DFT (r2SCAN) gives NaAgBeSiS4 [C222_1] a conventional cell volume of 645.1 Å³ and a number of atoms in the cell of 32.
vdW-DF gives NiAl2 [Fm-3m] a cell volume of 191.6 Å³, a number of formula units Z of 4 and a volume per atom of 15.97 Å³.
DFT (r2SCAN) gives SrAu2In2 [P4/nmm] a unit cell volume (Z = 2) of 250.1 Å³.
DFT (r2SCAN) gives CsCaAlF6 [Imma] a cell volume V (36 atoms) of 581.0 Å³.
DFT (r2SCAN) gives ZnCN2 [I-42d] a unit cell volume of 418.6 Å³, a number of formula units Z of 8 and a volume per atom of 13.08 Å³.
PET-OMat-S (machine-learned potential) gives NbV3Cu8 [C2/m] a volume of the conventional unit cell (Z = 2) of 304.7 Å³.
WC predicts that MgHfO3 [R3c] has a cell volume V (hexagonal axes) of 341.5 Å³ and a number of atoms in the cell of 30.
r²SCAN+U predicts that ZnMo2O5 [P3m1] has a unit-cell volume (Z = 8) of 705.9 Å³.
r²SCANh predicts that Ag16PdTa15O47F [P1] has a unit cell volume of 961.6 Å³ and a number of atoms in the cell of 80.
DFT (LDA) gives CeZrO2S2 [R3m] a conventional cell volume (hexagonal axes, Z = 3) of 315.5 Å³.
DFT-PBEsol gives GaPS3Se [P1] a unit cell volume (Z = 1) of 137.2 Å³.
DFT (LDA) gives C18H10F6 [P-1] a unit cell volume (Z = 1) of 313.0 Å³.
r²SCAN+rVV10 predicts that Ni2AuAgSb4 [P2/m] has a unit-cell volume of 161.2 Å³, a number of formula units Z of 1 and a volume per atom of 20.15 Å³.
DFT-PBEsol gives Pa4S7O [P-43m] a cell volume of 249.1 Å³ and a number of atoms in the cell of 12.
DFT (r2SCAN) predicts that CoPtO4 [P2/m] has a unit-cell volume of 57.84 Å³ and a number of formula units Z of 1.
DFT-PBEsol gives Al5GaP3As3 [Cm] a cell volume of 517.7 Å³ and a number of atoms in the cell of 24.
DFT-PBE gives Ti2TaOs2Ir [P-3m1] a unit-cell volume (Z = 1) of 92.40 Å³.
DFT-PBE gives lacunar spinel GaV4S8 [R3m] a unit cell volume (hexagonal axes) of 684.1 Å³ and a number of formula units Z of 3.
DFT-PBEsol gives CoCu2Sn4 [C2/m] a unit-cell volume of 256.4 Å³ and a number of atoms in the cell of 14.
r²SCAN0 gives orthorhombic SrPbO3 a volume of the conventional unit cell of 285.8 Å³ and a number of formula units Z of 4.
DFT-PBE gives HoCoNi8Pb2 [I4_1/amd] a unit-cell volume of 696.5 Å³ and a number of atoms in the cell of 48.
MS2 gives B11 TiAg [P4/nmm] a unit-cell volume (4 atoms) of 67.40 Å³.
r²SCAN+rVV10 predicts that MoRh2Al [P4/mmm] has a unit cell volume of 54.99 Å³ and a number of atoms in the cell of 4.
DFT-PBEsol gives Sr2Mg2Ag4Al3In [Cm] a unit cell volume of 538.7 Å³ and a number of formula units Z of 2.
hybrid DFT (HSE06) gives Li2PdCl4 [Cmce] a unit-cell volume (Z = 4) of 578.8 Å³.
r²SCAN, at 300 K with vibrations predicts that BaV2O6·H2O [P2_12_12_1] has a volume of the conventional unit cell (48 atoms) of 660.0 Å³ and a volume per atom of 13.75 Å³.
DFT (r2SCAN) predicts that CaC2 [P4_2/mnm] has a cell volume V (Z = 4) of 171.4 Å³.
DFT (r2SCAN) gives Dy2Ru2Sn [Immm] a unit cell volume of 212.3 Å³ and a number of formula units Z of 2.
r²SCAN+rVV10 gives C6H8MnO4S2 [P2_12_12] a cell volume V of 415.8 Å³ and a number of atoms in the cell of 42.
DFT (r2SCAN) gives MnHg [Pnma] a cell volume V (8 atoms) of 147.5 Å³.
DFT (r2SCAN) predicts that Y2GeSi [Pmc21] has a conventional cell volume of 177.5 Å³ and a number of atoms in the cell of 8.
DFT (LDA) gives SrPbSSe [R3m] a unit cell volume (hexagonal axes) of 323.2 Å³ and a number of formula units Z of 3.